According to r²SCAN+rVV10, C7H3NF2 (P-1) has an electron density of states mass of 6.3 m_e, an effective density of conduction states at 300 K of 3.9e+20 per cm³, a distance to the next conduction band of 0.12 eV, a hole mass of 5.9 m_e, a hole density of states mass of 8.4 m_e and an effective density of valence states at 300 K of 6.1e+20 per cm³.